Simulation summary

compound & symmetry & case & theory & result \\
\hline
Ag$_{2}$ZnIn$_{2}$S$_{5}$ & #8 & H at an interstitial site & r2SCAN with HSE06 band edges & (+/0) level relative to the valence band maximum 1.22 eV; donor ionization energy (+/0) 0.02 eV \\
ScHfPd$_{4}$Si$_{2}$ & #38 & - & HSE06 & computed E$_{gap}$ 0.00 eV \\
anti-Ruddlesden-Popper Sr$_{4}$Sb$_{2}$O & - & - & r2SCAN+rVV10 & stiffness matrix element C$_{11}$ 98.3 GPa; stiffness matrix element C$_{12}$ 22.0 GPa; stiffness matrix element C$_{13}$ 24.6 GPa; stiffness matrix element C$_{33}$ 83.2 GPa; stiffness matrix element C$_{44}$ 27.3 GPa; stiffness matrix element C$_{66}$ 36.3 GPa \\
Al$_{3}$PAs$_{2}$ & #44 & +1.5% (001) biaxial strain & r²SCAN & total energy per atom referenced to zero strain 3.792 meV/atom; average in-plane stress (tensile positive) 1.813 GPa \\